Task: estimate the PBEsol result for orthorhombic ZrNbAl6 in Cmmm, No. 65.
Answer: lowest ω_opt(Γ) (< 0 if imaginary) 140.7 cm^-1, EPC constant λ 0.147 and electron mean free path at 300 K 16.98 nm

Q: What does r2SCAN give for tetragonal ScPt2Ni in I4/mmm, No. 139?
A: The atomic volume is 15 Å3/atom.